DFT results

According to r2SCAN+rVV10, RbVPS₅ (C2/m) has a width of the fully spin-polarized energy window below the VBM of 0.77 eV and an opposite-spin conduction band edge above the CBM of 0.72 eV.

At the r2SCAN+U level, Ca₄Al₃CrSiBO₁₄ (P1) shows a width of the fully spin-polarized energy window below the VBM of 0.90 eV and an opposite-spin conduction band edge above the CBM of 0.91 eV.

At the r2SCAN level, KV5S8 (Cm) shows a width of the fully spin-polarized energy window below the VBM of 0.10 eV and an opposite-spin conduction band edge above the CBM of 0.23 eV.